Simulation summary

Calculations on hexagonal Ag-Au compound AgAu$_3$ (P6$_3$/mmc) with r2SCAN meta-GGA yield a ρλ along the worst axis of 11.1 ×10⁻¹⁶ Ω m².
With r2SCAN+rVV10, we obtain for rhombohedral lanthanum yttrium telluride (LaYTe$_2$) (R$\bar{3}$m) a ρλ along the worst axis of 14.9 ×10⁻¹⁶ Ω m².
Calculations on orthorhombic Sc-Ir-In compound Sc$_3$IrIn$_2$ (Cmmm) with r2SCAN meta-GGA yield a ρλ along the worst axis of 44.0 ×10⁻¹⁶ Ω m².
Calculations on Nb3GeC2 (P63/mmc) with r2SCAN meta-GGA yield a ρλ along the worst axis of 15.5 ×10⁻¹⁶ Ω m².
Calculations on orthorhombic V-Fe-Ga compound VFe$_4$Ga (Cmmm) with r2SCAN meta-GGA yield a ρλ along the worst axis of 15.8 ×10⁻¹⁶ Ω m² and a transport spin polarization of 68 %.
With r2SCAN meta-GGA, we obtain for orthorhombic Y-Zr compound YZr (Pmmn) a ρλ along the worst axis of 42.8 ×10⁻¹⁶ Ω m² and a transport spin polarization of -10 %.
With r2SCAN meta-GGA, we obtain for tetragonal Sr-Mg-In compound SrMg$_4$In$_8$ (I4/mmm) a ρλ along the worst axis of 14.0 ×10⁻¹⁶ Ω m².
With r2SCAN meta-GGA, we obtain for CrAg6SiO8 (I4_1/amd) a ρλ along the worst axis of 531 ×10⁻¹⁶ Ω m².
Calculations on orthorhombic rhodium aluminum silicide (Rh$_5$Al$_2$Si) (Pbam) with r2SCAN meta-GGA yield a ρλ along the worst axis of 33.9 ×10⁻¹⁶ Ω m².
Calculations on orthorhombic Ta-V-Cr compound TaV$_5$Cr$_6$ (Cmmm) with r2SCAN meta-GGA yield a ρλ along the worst axis of 9.66 ×10⁻¹⁶ Ω m² and a transport spin polarization of -15 %.
Calculations on tetragonal Au-Ga-Al compound Au$_2$GaAl$_3$ (P$\bar{4}$m2) with r2SCAN meta-GGA yield a ρλ along the worst axis of 12.0 ×10⁻¹⁶ Ω m².
With r2SCAN meta-GGA, we obtain for Cu3Au5 (Cmmm) a ρλ along the worst axis of 10.7 ×10⁻¹⁶ Ω m².
With r2SCAN meta-GGA, we obtain for La8CoRh2Pd (P2/m) a ρλ along the worst axis of 35.7 ×10⁻¹⁶ Ω m².
Calculations on NbPd4Cu (C2/m) with r2SCAN meta-GGA yield a ρλ along the worst axis of 18.6 ×10⁻¹⁶ Ω m².
Calculations on orthorhombic Zr-Ag-In-Ga compound ZrAgInGa (Pmmm) with r2SCAN meta-GGA yield a ρλ along the worst axis of 25.5 ×10⁻¹⁶ Ω m².
Calculations on tetragonal Ca-In-Ga compound Ca$_3$InGa$_2$ (P4/mmm) with r2SCAN meta-GGA yield a ρλ along the worst axis of 12.6 ×10⁻¹⁶ Ω m².